- La4Y3MgTe8 [R-3m]: r²SCAN+rVV10 average QTAIM atomic volume of La 25.3 Å^3, average QTAIM atomic volume of Y 17.1 Å^3, average QTAIM atomic volume of Mg 6.9 Å^3, average QTAIM atomic volume of Te 42.0 Å^3
- LaPtGa2Al [Imm2]: DFT (LDA) ΔH_f -0.87 eV atom⁻¹
- SrMoF7 [P2_1]: r²SCAN+U electron effective mass along b 32 m₀, m_e* along a 41 m₀
- MgZrIrPd [F-43m]: DFT-r2SCAN λ_dip (reflectance) 520 nm, reflectance at the dip minimum 38 %
- La4ZnGa3 [I4/mmm], neutral Zn vacancy (V_Zn), Zn-rich: DFT-r2SCAN formation energy without structural relaxation 0.80 eV
- SrSc2ZrO6 [P-3m1]: PET-OMat-S (machine-learned potential) atomic volume 13.9 Å3/atom
- TeSe2 [C2], electron carriers: r²SCAN+SOC (remark: The undoped crystal's own electrons and holes change the coefficient by 10 μV/K or more up to 10¹⁹ per cm³ at 900 K, and the second set's often at heavier doping and lower temperature too. Those values hang on the gap, and on giving electrons and holes the same relaxation time. r2SCAN usually makes a gap too narrow. HSE06 gives these bands a gap of 1.05 eV) absolute Seebeck coefficient S(T = 600 K) at doping level N = 1e+18 cm⁻³ -459 μV K⁻¹, absolute Seebeck coefficient S(T = 600 K) at doping level N = 1e+19 cm⁻³ -276 μV K⁻¹, absolute Seebeck coefficient S(T = 600 K) at doping level N = 1e+20 cm⁻³ -153 μV K⁻¹, absolute Seebeck coefficient S(T = 600 K) at doping level N = 1e+21 cm⁻³ -106 μV K⁻¹
- K2BrClF2 [I4mm]: DFT-PBEsol atomic volume 22.6 Å3/atom
- CuAl3As2Se2 [P-4m2], N dopant on a Se site (N_Se), in the growth that favours it most: r²SCAN with HSE06 band edges (remark: further charges may be stable) formation energy with the Fermi level at midgap 2.36 eV
- Na3YBr6 [P21/c], temperature: 300: Boltzmann equation in r²SCAN ⟨Γ/ω⟩ (phonon BTE, r2SCAN, 300 K) 29.90 %
- TaMo10 [C2/m]: DFT-r2SCAN reflectivity (450 nm) 59 %, reflectivity (550 nm) 58 %, reflectivity (633 nm) 61 %, reflectivity (650 nm) 61 %
- BiRhTeO6 [P-31c], holes in the valence band: HSE06+SOC absolute Seebeck coefficient S(T = 300 K) at doping level N = 1e+18 cm⁻³ 646 μV K⁻¹, absolute Seebeck coefficient S(T = 300 K) at doping level N = 1e+19 cm⁻³ 448 μV K⁻¹, absolute Seebeck coefficient S(T = 300 K) at doping level N = 1e+20 cm⁻³ 253 μV K⁻¹, absolute Seebeck coefficient S(T = 300 K) at doping level N = 1e+21 cm⁻³ 86 μV K⁻¹
- CsCeO(AsO4) [C2/c]: DFT-r2SCAN m_h* along c 0.73 m₀, m_h* (⊥ bc plane) 17 m₀, hole effective mass along the b axis 18 m₀
- Mg2ZnO3 [P-3m1]: DFT-r2SCAN Froehlich coupling parameter of the electron polaron 1.69, electron-polaron binding energy E_b 133 meV, polaronic electron mass 0.47 m₀, hole Fröhlich parameter α_h 4.23, polaron-renormalised hole mass 8.3 m₀, average longitudinal optical (LO) phonon energy 77 meV
- La3CoInS7 [P6_3], at 300 K: DFT-r2SCAN phonon thermal conductivity 1.1 W/(m K), phonon thermal conductivity of the isotopically pure crystal 1.1 W/(m K), lattice thermal conductivity κ_L for 100 nm grains 0.82 W/(m K), thermal diffusivity due to phonons 0.65 mm²/s, ρc_v 1.63 MJ/(m³ K), heat-capacity-weighted anharmonic linewidth (% of frequency) 4.3
- Ag4Zn4Ga [I4/mmm]: DFT-r2SCAN resistivity × MFP, worst axis 11.9 ×10⁻¹⁶ Ω m²
- UAu4Al [F-43m]: LDA (VWN) net magnetization 0.47 μB per atom
- Au4Sb [I4/m]: DFT-r2SCAN L* 87, CIELAB red-green coordinate a* -1, CIELAB b* (+ yellow, − blue) 4, C*_ab 4
- Fr4CdNi3F12 [R-3m]: r²SCAN+U ΔE to next VB (same spin) 0.00 eV
- (310) Ta2MoO6 surface [C2/m], Mo-terminated, with O (out of TaO), O, O, Ta (out of TaO) and O beneath, from the bulk band edges: DFT-r2SCAN surface ionization energy 4.83 eV
- Rb3Ag2HgBr9 [P-3m1]: r²SCAN+rVV10 Fermi-level density of states g(E_F) in the presence of SOC 0.23 per eV per atom
- HfZr2TiS8 [C222]: DFT-HSE06 theoretical smallest valence-to-conduction band gap at the same k-point 0.659 eV
- CsTb2Ag3Se5 [Cmcm]: r²SCAN+rVV10 (remark: 4f moments left out) net magnetization 0.00 μB per atom
- (010) Hf3RhCo2 surface [Cmmm], 13.4 Å film: SG4 E_vac − E_F 3.78 eV